Within r²SCAN, MgP4Si2Sr in I-4 is found to have a bulk modulus of elasticity of 50.8 GPa.

Within r2SCAN+rVV10, Bi2Cl8Hg3S2 in C2/m is found to have a bulk modulus of elasticity of 32.4 GPa.

Within r²SCAN, Er2S4Yb in Pnma is found to have a bulk modulus of elasticity of 72.5 GPa.

Within r²SCAN, Ca5O14P3 in P6_3/m is found to have a bulk modulus of elasticity of 88.5 GPa.

BiBr6CsMg in P312 was studied in r2SCAN+rVV10, where its bulk modulus of elasticity equals 13.4 GPa.

Within r²SCAN, BaW2O4(PO4)2 in P21/c is found to have a bulk modulus of elasticity of 61.7 GPa.

CaCoGe2Ir in I-4m2 was studied in r²SCAN, where its bulk modulus of elasticity equals 106 GPa.

Within r²SCAN, Co9S8 in Fm-3m is found to have a bulk modulus of elasticity of 114 GPa.

Within r²SCAN, Al2CaS4 in Pnma is found to have a bulk modulus of elasticity of 60.8 GPa.

Within r²SCAN, B4CaRh6Y in Pmmm is found to have a bulk modulus of elasticity of 213 GPa.

Ag2CdSSe3Sn in Cm was studied in r2SCAN+rVV10, where its bulk modulus of elasticity equals 53.5 GPa.

Within r²SCAN, SbTaV2 in Ama2 is found to have a bulk modulus of elasticity of 176 GPa.

BiZnF5 in C2/c was studied in r²SCAN, where its bulk modulus of elasticity equals 82.7 GPa.

Within r²SCAN, CaMg2NSb in P4/mmm is found to have a bulk modulus of elasticity of 75.3 GPa.

Within r2SCAN+rVV10, LiClO4·3H2O in P6_3mc is found to have a bulk modulus of elasticity of 25.4 GPa.

In2(HPO3)3 in P63/m was studied in r²SCAN, where its bulk modulus of elasticity equals 17.5 GPa.